Compound & Symmetry & Theory & Remark & Result \\
\hline
La$_3$PAs$_2$ & Immm & r²SCAN & - & unit cell volume 349.5 Å³; number of atoms in the cell 12; volume per atom 29.12 Å³ \\
CaTi$_2$O$_4$ & Cmcm & r²SCAN & - & unit cell volume 299.0 Å³; number of atoms in the cell 28; volume per atom 10.68 Å³ \\
Ti$_2$TaMoC$_3$ & P-1 & r²SCAN & - & unit cell volume 164.6 Å³; number of formula units Z 2 \\
ZnSc$_4$N$_2$S & P-6m2 & r²SCAN & - & unit cell volume (Z = 1) 120.9 Å³ \\
La$_3$Co$_2$Ga$_3$ & Cmcm & r²SCAN & - & unit cell volume (32 atoms) 697.3 Å³; volume per atom 21.79 Å³ \\
B$_4$N$_3$As & Pmm2 & PBE+D3(BJ) & - & unit cell volume 86.97 Å³; number of atoms in the cell 8; volume per atom 10.87 Å³ \\
LaRu4Sb12 & Im-3 & LAK & - & unit cell volume 857.5 Å³; number of formula units Z 2 \\
Pd$_5$Au & P4/mmm & PET-OMat-S (machine-learned potential) & - & unit cell volume (Z = 1) 94.44 Å³ \\
UZrN$_2$ & I4$_1$/amd & r²SCAN & - & unit cell volume 214.1 Å³; number of formula units Z 4 \\
Ti$_5$WSn$_2$ & I4/mmm & r²SCAN & - & unit cell volume 280.8 Å³; number of formula units Z 2; volume per atom 17.55 Å³ \\
B19 VPt & Pmma & MACE-MPA-0 (machine-learned potential) & - & unit cell volume (4 atoms) 57.27 Å³; volume per atom 14.32 Å³ \\
W$_3$MoO$_{12}$ & Pmm2 & SevenNet-l3i5 (machine-learned potential) & - & unit cell volume 232.1 Å³; number of atoms in the cell 16 \\
Tl2Hg3Se4 & C2/c & PBEsol & - & unit cell volume 976.3 Å³; number of formula units Z 4 \\
Li3YAc2Se6 & C2/m & r2SCAN+rVV10 & - & unit cell volume 599.0 Å³; number of formula units Z 2; volume per atom 24.96 Å³ \\
TaMoN$_2$ & P-6 & MACE-MPA-0 (machine-learned potential) & - & unit cell volume (12 atoms) 131.2 Å³; volume per atom 10.94 Å³ \\
PtPd & Pmmn & r²SCAN & - & unit cell volume 60.46 Å³; number of formula units Z 2 \\
CsCl-type ruthenium aluminide & - & PBE & - & unit cell volume (2 atoms) 27.10 Å³; volume per atom 13.55 Å³ \\
LiScO2 & I41/amd & r2SCAN+rVV10 & - & unit cell volume (16 atoms) 160.5 Å³ \\
LaRh$_2$Si$_2$N & I4/mmm & HISS & - & unit cell volume 186.1 Å³; number of formula units Z 2 \\
SrPdZnGa$_2$ & I-4m2 & rVV10 & - & unit cell volume 212.6 Å³; number of atoms in the cell 10 \\
Ru3Sb & Pmmn & PBE & - & unit cell volume (Z = 2) 124.4 Å³ \\
monoclinic barium magnesium disilicate & - & r²SCAN & - & unit cell volume (Z = 4) 716.2 Å³ \\
KPd2Ge2 & I4/mmm & r²SCAN & - & unit cell volume (Z = 2) 205.5 Å³; volume per atom 20.55 Å³ \\
CrMn$_2$Ga & Fm-3m & AM05 & doubtful & unit cell volume 180.1 Å³; number of formula units Z 4 \\
AlGeO$_3$ & P-31m & r²SCAN & - & unit cell volume (Z = 2) 116.5 Å³ \\
hafnium ditelluride & P6$_3$mc & r2SCAN+rVV10 & - & unit cell volume (Z = 2) 188.2 Å³ \\
TaAlN$_2$ & P-6 & MACE-MPA-0 (machine-learned potential) & - & unit cell volume 128.6 Å³; number of formula units Z 3 \\
ZrFe$_6$Si$_5$Ge & P-6m2 & PBEsol & not the ground state & unit cell volume (13 atoms) 159.3 Å³; volume per atom 12.25 Å³ \\
BaSrPb$_4$As$_4$ & P2/m & rVV10 & - & unit cell volume 322.8 Å³; number of formula units Z 1 \\
BaW4B4 & I-42m & r²SCAN & - & unit cell volume 627.8 Å³; number of atoms in the cell 36 \\
boron monoselenide & R-3m & HSE06+D3(BJ) & - & unit cell volume (hexagonal axes, 12 atoms) 184.7 Å³ \\
Mg$_2$Sc$_2$Cu$_3$Zn & P-4m2 & PBEsol & - & unit cell volume (Z = 1) 128.1 Å³ \\